Computed values

Compound	Symmetry	System	Functional	Remark	Result	experimental value
Pb	Im-3m	ε = +1% along [001], all other strain components zero	r2SCAN	-	mean distance to the nearest neighbour 3.440 Å; shortest distance from Pb to its first shell of neighbours 3.440 Å; longest distance from Pb to its first shell of neighbours 3.440 Å	-
Ga5In3P2As6	R3m	applied [1-100]–[0001] shear of +2.4%	PET-OMAD-S (machine-learned potential)	-	lowest optical phonon at the zone centre (negative if imaginary) 23.94 cm⁻¹	-
HfTl2Br5I	I4mm	-	HSE06	-	onset of strong absorption (10 per μm) 3.888 eV; reflectance at 589 nm 14.59 %; refractive index at 589 nm 2.236; extinction coefficient at 589 nm 0.000; refractive index at 193 nm 2.359; extinction coefficient at 193 nm 1.226	-
Mg6SeS5	C2/m	S_i center, optimal growth conditions for forming the defect	r2SCAN with HSE06 band edges	further charges may be stable	formation energy with Fermi level in mid gap 2.55 eV	-
Mn2InBiO6	R3	As_Bi center, site fraction 1/4	vdW-DF-C09	doubtful: it includes the strain energy of another functional's geometry	substitution energy 1.58 eV	-
AlEu	Pmmn	-	r2SCAN	-	log moment slope with log volume 0.04; hydrostatic bulk modulus 38.5 GPa	-
SnMg2SiAs4	I-4	Sb_Sn center	r2SCAN+rVV10 with HSE06 band edges	-	transition level above valence band (+1/0) 1.30 eV; transition level below conduction band (+1/0) 0.59 eV; transition level above valence band (0/-1) 1.69 eV; transition level below conduction band (0/-1) 0.21 eV	-
InTeBr	P21/c	-	r2SCAN+rVV10	-	bulk modulus 18 GPa	-
C6H2O2F4	P21/c	-	r2SCAN+rVV10	-	field gradient Vzz (H) 3.23 ×10²¹ V/m²; field gradient's asymmetry (H) 0.18; quadrupole coupling size (H) 0.223 MHz; highest NQR line (H) 0.178 MHz; field gradient Vzz (O) 15.8 ×10²¹ V/m²; field gradient's asymmetry (O) 0.89	-
CeRbS2	R-3m	-	B3PW91	-	net moment 0.25 μB/atom	-
Rh4Zr3Ge4	Immm	-	r2SCAN	-	colour CIELAB (L*) 78; colour CIELAB (a*) -1; colour CIELAB (b*) 3; colour CIELAB (C*) 3	-
Sc3Os2Al	P4/mmm	-	r2SCAN	-	resistivity times mean free path along worst axis 27.7 ×10⁻¹⁶ Ω m²	-
Tc2Cs5N6	C2/c	-	r2SCAN+rVV10	-	energy of formation -0.39 eV/atom	-
Sc6Ge2PTe3	C2/m	-	r2SCAN	-	mean Bader basin volume (Sc) 11.8 Å³; mean Bader basin volume (Ge) 31.8 Å³; mean Bader basin volume (P) 29.9 Å³; mean Bader basin volume (Te) 36.8 Å³	-
antifluorite Na2O	-	(111) face, sites: 1	RPA, on RPBE's structures	relaxed again to a volume 10% larger than its try's	adsorption energy of H in the RPA -0.07 eV	-
Ag5SeF4	I4/m	-	r2SCAN	-	reflectance (450 nm) 13 %; reflectance (550 nm) 13 %; reflectance (633 nm) 14 %; reflectance (650 nm) 14 %	-
Nb2LiNaSe4	P-3m1	at a temperature of 300 K	r2SCAN	-	frequency below which heat is carried (50%) 90 cm-1; frequency below which heat is carried (90%) 131 cm-1	-
Rh3Ni2Ta10	Pnnm	(301) face, NSP calculation	r2SCAN	-	surface energy 2.75 J/m2	-
Al2SnB2O6F2	I4_1/amd	-	r2SCAN	-	field gradient Vzz (Al) -1.52 ×10²¹ V/m²; field gradient's asymmetry (Al) 0.00; quadrupole coupling size (Al) 5.39 MHz; highest NQR line (Al) 1.62 MHz; field gradient Vzz (Sn) -21.0 ×10²¹ V/m²; field gradient's asymmetry (Sn) 0.32	-
Ag7Pt3	Pmm2	(110) face, film 4.6 angstroms in thickness	EAM (force field)	-	surface energy 1.26 J/m2	-
Heusler InAu2Sc	-	(100) face, a half layer of Au termination above ScIn	r2SCAN	-	work function 4.37 eV	-
melt-quenched amorphous O66.67Zr33.33	-	C_O center, mean of the individual site values	HSE06	this method missed its lab check; a learned potential made the glass	vertical level above valence band (charge 0 to +1) 1.66 eV; vertical level below conduction band (charge 0 to +1) 3.55 eV; vertical level above valence band (charge -1 to 0) 1.64 eV; vertical level below conduction band (charge -1 to 0) 3.57 eV; vertical level above valence band (charge -1 to -2) 4.12 eV; vertical level below conduction band (charge -1 to -2) 1.09 eV	-
Pt5Sc6Ge	P2/m	-	r2SCAN	-	unscreened plasma energy of free electrons 4.43 eV; least unscreened plasma energy over polarisations 3.71 eV; lowest plasmon 13.02 eV; plasmonic quality −ε1/ε2 at 633 nm 0.60; sunlight absorbed by an opaque piece 39 %; daylight through a 10 nm film 49 %	-
Fm-3m TaC(100) on C2/m In2Si2O7(010)	-	-	r2SCAN+rVV10 with HSE06 band edges	this method failed a lab check: a barrier's change between two metals on one substrate	electron barrier 0.679 eV; hole barrier 4.10 eV	-
PtNi5CoFe	Immm	-	PBEsol	-	net moment 1.01 μB/atom	-
LiNa3P2O7	C222_1	at a temperature of 300 K	r2SCAN	-	lattice thermal conductivity within one 100 nm grain (a) 1.1 W/(m K); lattice thermal conductivity within one 100 nm grain (b) 0.82 W/(m K); lattice thermal conductivity within one 100 nm grain (c) 0.99 W/(m K)	-
ScSr3P3	P2_1/c	-	r2SCAN+rVV10	-	hole mass (along b) 1.2 m_e; hole mass (at 20° from [101]) 6.3 m_e; hole mass (along [10−1]) 25 m_e	-
Sc4GeS2	Cmcm	(100) surface, ending in Sc4GeS2 over Sc4GeS2	r2SCAN	-	surface energy 1.54 J/m2	-
PtSrSi	P2_13	(100) face, Si termination above Sr	r2SCAN	-	surface energy 1.27 J/m2	-
CdCa3O4	Cmmm	-	an independent-particle absorption spectrum (r2SCAN+rVV10, shifted to HSE06's gap)	-	long-wave birefringence by independent particles 0.005; spread of the onset of absorption between polarisations 0.04 eV; long-wave refractive index by independent particles 1.91; electronic permittivity by independent particles 3.67; calculated height of the onset of absorption above the band gap 0.33 eV	-
hexagonal P4O10	-	-	r2SCAN	-	cohesive energy 5.07 eV per atom	cohesive energy 4.9512 eV per atom (hexagonal, 0 K)
TiLa2CaO6	R-3	-	r2SCAN	-	elastic constant (C11) 241 GPa; elastic constant (C12) 99.9 GPa; elastic constant (C13) 69.7 GPa; elastic constant (C33) 218 GPa; elastic constant (C44) 37.6 GPa; elastic constant (C14) -15.6 GPa	-